At the HSE06+SOC level, zirconium palladium germanide (ZrPdGe) (space group Pnma, #62) shows a undoped conductivity over relaxation time (c, 300 K) of 12 ×10¹⁸ per Ω m s, a undoped conductivity over relaxation time (c, 600 K) of 18 ×10¹⁸ per Ω m s and a undoped conductivity over relaxation time (c, 900 K) of 24 ×10¹⁸ per Ω m s.
At the DFT-r2SCAN level, iridium tungsten oxide (IrWO6) (space group P21/c, #14) shows a mean Bader basin volume (Ir) of 10.3 Å³, a mean Bader basin volume (W) of 8.7 Å³ and a mean Bader basin volume (O) of 13.7 Å³.
According to r2SCAN+rVV10 with HSE06 band edges, the Mg_Ac defect in Ac3IS8Si2 (space group C2/c, #15) (crystallographic site 8f, atomic coordinates (0.2, 0.38, 0.68)) has a zero phonon line (electron capture at charge 0) of 2.93 eV, a relaxation energy (electron capture at charge 0) of 0.91 eV, a mean phonon energy (electron capture at charge 0) of 36 meV, a lower bound on the Huang Rhys factor (electron capture at charge 0) of 25.5, a classical barrier to nonradiative capture (electron capture at charge 0) of 1.13 eV and an emission peak if radiative (electron capture at charge 0) of 2.02 eV.
According to r2SCAN+rVV10, ordered BaTe0.75Se0.25 (space group Pmmm, #47) has a bulk modulus of 34 GPa.
According to vdW-DF3-opt2, FIOPb2 (space group Cmme, #67) has a formation energy of -1.5 eV/atom.
At the r2SCAN with HSE06 band edges level, the Al_Hf defect in hafnium sulfide (HfS2) (space group Fd-3m, #227) shows a transition level above valence band (+1/-1) of 0.31 eV and a transition level below conduction band (+1/-1) of 1.12 eV.
At the DFT-r2SCAN level, intermetallic CaRhIrAl2 (space group P4/nmm, #129) shows a states at Fermi level with spin-orbit coupling of 0.34 per eV per atom and a cohesive energy with spin-orbit coupling of 5.02 eV/atom.
At the DFT-HSE06 level, intermetallic RuPt3Al4 (space group P4/mmm, #123) (remark: without LO-TO splitting) shows a highest zone-center phonon frequency of 390 cm-1.
At the DFT-r2SCAN level, intermetallic La2Ir2In (space group C2/c, #15) (remark: metallic, and in good metals electrons carry most of the heat) shows a bulk over shear modulus of 4.46, a longitudinal sound speed of 3.35 km/s, a transverse sound speed of 1.39 km/s, a mean sound speed of 1.57 km/s, a Debye temperature of 163 K and a minimum lattice thermal conductivity of 0.41 W/(m K).
At the DFT-r2SCAN level, barium nickel ruthenium phosphide (BaNiRuP2) (space group I-4m2, #119) shows an electrons per atom (filled shells, Ba 5p) of 6.0, a band centre from the Fermi level (filled shells, Ba 5p) of -14.12 eV, an electrons per atom (filled shells, Ni 3d) of 8.8, a band centre from the Fermi level (filled shells, Ni 3d) of -2.73 eV, an electrons per atom (filled shells, Ru 4d) of 7.5 and a band centre from the Fermi level (filled shells, Ru 4d) of -3.47 eV.
At the DFT-r2SCAN level, zirconium molybdenum oxide (ZrMo2O8) (space group P-3m1, #164) shows an energy above hull of 6 meV/atom, a cohesive energy of 6.14 eV/atom and a density of 3.71 g/cm³. Measurements on ZrMo2O8 (phase not stated) find a density of 3.9 g/cm³.
According to r2SCAN+rVV10, Zr2I3Br3 (space group P-62m) has a mean Bader basin volume (Zr) of 14.6 Å³, a mean Bader basin volume (I) of 45.5 Å³ and a mean Bader basin volume (Br) of 38.2 Å³.
According to DFT-HSE06, YCm4N5 (space group I4/m, #87) has a computed gap of one spin of 2.06 eV.
At the DFT-r2SCAN level, intermetallic LaAg7Zn5 (space group Imm2, #44) shows a computed band gap of 0.0 eV.
At the r2SCAN+rVV10 shifted to the HSE06 gap level, AlF3H2O2Pb (space group P-1, #2) shows an onset of direct absorption at 1 per μm of 6.33 eV, a computed onset above band gap of 0.41 eV, an onset of direct absorption at 10 per μm of 6.54 eV, a direct absorption at 589 nm of 0.00 per μm and an efficiency of an ideal solar cell 0.5 μm thick by direct absorption of 0.0 %.
At the DFT-r2SCAN level, intermetallic Mg2Rh2Ga3 (space group C2/m, #12) shows a plasma frequency of 4.63 eV, a rms Fermi velocity of 6.61 ×10⁵ m/s, a resistivity times mean free path of 16.0 ×10⁻¹⁶ Ω m², a lowest plasma frequency of 3.53 eV, a highest plasma frequency of 5.17 eV and a resistivity times mean free path along best axis of 13.2 ×10⁻¹⁶ Ω m².
At the DFT-r2SCAN level, Nb3Fe8Ir (space group P3m1) shows a formation energy of -0.1 eV/atom.
According to r2SCAN with HSE06 band edges, F on S's site in RbLiHfS3 (space group Cmcm) (site 4c at 0 0.95 0.25, in the growth that favours it most) (remark: further charges may be stable) has a formation energy with Fermi level at valence band top (charge +1) of -1.44 eV and a formation energy with Fermi level at valence band top (charge 0) of 1.06 eV.
According to r2SCAN+D3(BJ)-ATM, the (100) surface plane of intermetallic SrMgPd (space group Pnma, #62) (15.0 Å thick layer) (remark: doubtful) has a density of states within about 0.2 eV of the Fermi level of 0.473 states/eV per atom.
At the DFT-r2SCAN level, intermetallic La2ZnIn3 (space group Fmmm, #69) shows a permittivity at 633 nm (ε1) of -3.5 and a permittivity at 633 nm (ε2) of 18.
According to DFT-r2SCAN, LuIn2Sn (space group P4/mmm) has an electrons per atom (filled shells, In 5p) of 2.0, a band centre from the Fermi level (filled shells, In 5p) of -3.67 eV, an electrons per atom (filled shells, Sn 5s) of 1.4, a band centre from the Fermi level (filled shells, Sn 5s) of -7.25 eV, an electrons per atom (filled shells, Sn 5p) of 2.5 and a band centre from the Fermi level (filled shells, Sn 5p) of -3.29 eV.
According to DFT-r2SCAN, lanthanum gold aluminum silicide (La2Au5Al8Si2) (space group Cmmm, #65) has a colour CIELAB (L*) of 71, a colour CIELAB (a*) of 6, a colour CIELAB (b*) of 0.00 and a colour CIELAB (C*) of 6.
At the DFT-r2SCAN level, intermetallic PtCu7 (space group Fm-3m, #225) shows a reflectance (450 nm) of 62 %, a reflectance (550 nm) of 69 %, a reflectance (633 nm) of 71 % and a reflectance (650 nm) of 71 %.
According to DFT-r2SCAN, F4O2Rb2Te (space group I4/m, #87) has a formation energy of -2.3 eV/atom.
At the DFT-r2SCAN level, copper indium sulfide (CuIn5S8) (space group C2, #5) shows a vibrational free energy (50 K) of 35 meV/atom, a vibrational free energy (100 K) of 30 meV/atom, a vibrational free energy (200 K) of 10 meV/atom, a vibrational free energy (298 K) of -19 meV/atom, a vibrational free energy (600 K) of -153 meV/atom and a vibrational free energy (1000 K) of -389 meV/atom.
At the DFT-r2SCAN level, Ti2Ga2Al (space group P4/m) shows an electrons per atom (filled shells, Ti 3d) of 3.0, a band centre from the Fermi level (filled shells, Ti 3d) of -1.55 eV, an electrons per atom (filled shells, Ga 4s) of 1.1, a band centre from the Fermi level (filled shells, Ga 4s) of -6.91 eV, an electrons per atom (filled shells, Ga 4p) of 2.3 and a band centre from the Fermi level (filled shells, Ga 4p) of -3.44 eV.
At the DFT-r2SCAN level, intermetallic YRhPtAu (space group Pmmm, #47) shows an electrons per atom (filled shells, Y 4d) of 2.2, a band centre from the Fermi level (filled shells, Y 4d) of -3.03 eV, an electrons per atom (filled shells, Rh 4d) of 8.5, a band centre from the Fermi level (filled shells, Rh 4d) of -1.64 eV, an electrons per atom (filled shells, Pt 5d) of 9.0 and a band centre from the Fermi level (filled shells, Pt 5d) of -2.85 eV.
According to DFT-PBEsol, Rh2Mg3 (space group P-3m1) has a density of states within about 0.2 eV of the Fermi level of 0.380 states/eV per atom.
At the DFT-r2SCAN level, magnesium niobium oxide (MgNb3O8) (space group Cm, #8) shows a highest mode slope of 6.7 cm-1/GPa, a highest mode Gruneisen parameter of 0.96, a least Gruneisen parameter of modes from 50 cm-1 of -2.16 and a bulk modulus of 131 GPa.
At the DFT-r2SCAN level, CdLa2O2Se2 (space group P42/nmc, #137) shows a mean Bader charge (La) of 2.06 e, a mean Bader charge (Cd) of 0.77 e, a mean Bader charge (O) of -1.34 e and a mean Bader charge (Se) of -1.09 e.
At the BEEF-vdW level, Hf4CuAu3Ge8 (space group I-42m) shows a density of states within about 0.4 eV of the Fermi level of 0.390 states/eV per atom.
According to DFT-r2SCAN, the (201) surface plane of intermetallic Mn9Cu2Al5 (space group P4/mmm, #123) has a surface energy of 1.8 J/m2.